{"formula": "trigonal ZrTi4Se10", "sg": "P-3m1", "xc": "r2SCAN+D3(BJ)", "lattice constant a [Å]": 3.589, "lattice constant c [Å]": 30.26, "density [g/cm³]": 5.274, "mean distance to the nearest neighbour [Å]": 2.577, "shortest distance from Zr to its first shell of neighbours [Å]": 2.652, "longest distance from Zr to its first shell of neighbours [Å]": 2.652}
{"formula": "tetragonal Nb2FePd9", "sg": "P4/mmm", "xc": "DFT-r2SCAN", "states at the Fermi level per eV per atom of its element (Nb 4d)": 0.96, "states at the Fermi level per eV per atom of its element (Fe 3d)": 0.38, "states at the Fermi level per eV per atom of its element (Pd 4d)": 0.097}
{"formula": "Si42.86N57.14 glass", "case": "tantalum at the silicon position (Ta_Si), averaged over sites", "xc": "DFT-r2SCAN", "remark": "the same calculation in HSE06 failed its lab check in oxides; a learned potential made the glass", "transition level above valence band (+1/0) [eV]": 1.81, "transition level above valence band (0/-1) [eV]": 1.76, "transition level above valence band (+1/-1) [eV]": 1.79}
{"formula": "trigonal TlBaScCl6", "sg": "P-31c", "xc": "r2SCAN+rVV10", "electrons per atom (filled shells, Tl 6s)": 2.0, "band centre from the valence band top (filled shells, Tl 6s) [eV]": -2.87, "electrons per atom (filled shells, Tl 6p)": 0.7, "electrons per atom (filled shells, Ba 5p)": 6.0, "band centre from the valence band top (filled shells, Ba 5p) [eV]": -11.32, "electrons per atom (filled shells, Sc 3d)": 1.5}
{"formula": "tetragonal PdCuAsS", "sg": "P4/nmm", "xc": "DFT-HSE06", "lowest optical phonon at the zone centre (negative if imaginary) [cm⁻¹]": 22.85}
{"formula": "orthorhombic titanium monosilicide (001)", "sg": "Cmcm", "case": "TiSi termination above TiSi", "xc": "DFT-r2SCAN", "work function [eV]": 4.00}
{"formula": "rhombohedral La2Cu5Al12", "sg": "R-3m", "xc": "DFT-r2SCAN", "field gradient Vzz (La) [×10²¹ V/m²]": -2.00, "field gradient's asymmetry (La)": 0.00, "quadrupole coupling size (La) [MHz]": 9.95, "highest NQR line (La) [MHz]": 2.13}
{"formula": "orthorhombic SbI2Cl", "sg": "Imm2", "xc": "r2SCAN+rVV10 shifted to the HSE06 gap", "calculated onset above band gap [eV]": 0.26, "onset of direct absorption at 10 per μm [eV]": 2.64, "direct absorption at 589 nm [per μm]": 0.00, "efficiency of an ideal solar cell 0.5 μm thick by direct absorption [%]": 10.3}
{"formula": "YPdBC", "sg": "P4/nmm", "xc": "DFT-r2SCAN", "formation energy [eV per atom]": -0.63}
{"formula": "RhPb2/c-BN(001) contact", "xc": "DFT-r2SCAN", "interface energy [J/m²]": 4.95}
{"formula": "Rb2KYF6", "sg": "Fm-3m", "xc": "DFT-r2SCAN", "distance to the next valence band [eV]": 0.00}
{"formula": "monoclinic Ag5Au4Zn2", "sg": "P2/m", "xc": "DFT-r2SCAN", "colour CIELAB (L*)": 89, "colour CIELAB (a*)": 1, "colour CIELAB (b*)": 9, "colour CIELAB (C*)": 9}
{"formula": "orthorhombic CsSiH5", "sg": "Imma", "xc": "r2SCAN shifted to the HSE06 gap", "onset of direct absorption at 1 per μm [eV]": 3.40, "calculated onset above band gap [eV]": 0.28, "onset of direct absorption at 10 per μm [eV]": 4.33, "direct absorption at 589 nm [per μm]": 0.00, "efficiency of an ideal solar cell 0.5 μm thick by direct absorption [%]": 1.6}
{"formula": "orthorhombic ScB2C2", "sg": "Pbam", "xc": "DFT-r2SCAN", "elastic constant (C11) [GPa]": 654, "elastic constant (C12) [GPa]": 128, "elastic constant (C13) [GPa]": 33.3, "elastic constant (C22) [GPa]": 684, "elastic constant (C23) [GPa]": 48.5, "elastic constant (C33) [GPa]": 256}
{"formula": "Ca3SnBi4", "sg": "Pmn21", "xc": "r2SCAN+rVV10", "resistivity times mean free path along worst axis [×10⁻¹⁶ Ω m²]": 71.8}
{"formula": "SrCa2F6", "sg": "I4/mmm", "xc": "DFT-r2SCAN", "quadrupole coupling size (Ca) [MHz]": 0.467, "highest NQR line (Ca) [MHz]": 0.100}